Computed values

Crystal	Method	Unit cell volume [Å³]	Number of atoms in the cell
avicennite (thallic oxide)	vdW-DF2	1337	80